First-principles data

| crystal | space group | method | magnetic moment [μB/formula unit] |
|---|---|---|---|
| V2Si2O7 | P-1 | HSE06 | 0.00 |
| Nb5Si2 | Cmce | r2SCAN | 0.00 |
| SrZnSbAs | I4/mmm | r2SCAN+rVV10 | 0.00 |
| Ba3(CN2)2Te | Pnnm | HSE06 | 0.00 |